Cl₂Cu₃H₆O₆Zn (space group #166) / r²SCAN+U / maximum spin moment within an atomic sphere 0.73 μ_B
Cl₁₂MnV₅ (space group #12) / r²SCAN+U+rVV10 / maximum spin moment within an atomic sphere 4.47 μ_B
Br₄Cl₂K₂W (space group #12) / r²SCAN+U+rVV10 / maximum spin moment within an atomic sphere 1.26 μ_B
SrLaFeRuO6 (space group Pc) / r²SCAN+U / maximum spin moment within an atomic sphere 3.89 μ_B / E(best non-AM order) − E(best AM order) -41 meV per magnetic atom